Tl$_4$AsP$_3$S$_8$Se$_8$ (space group C2, #5) was studied in r2SCAN meta-GGA, where its volume of the unit cell equals 1342 Å³ and its number of formula units Z equals 2.
Fe$_5$Zn$_3$ (space group Cmmm, #65) was studied in r2SCAN meta-GGA, where its volume of the unit cell equals 200.8 Å³ and its number of atoms in the cell equals 16.
Within DFT (PBEsol), TiAgIn (space group P6$_3$/mmc, #194) is found to have a volume of the unit cell of 108.7 Å³ and a number of atoms in the cell of 6.
Within r²SCAN+rVV10, CuAu-ordered Ga2AsP (space group P-4m2) is found to have a volume of the unit cell (4 atoms) of 85.00 Å³.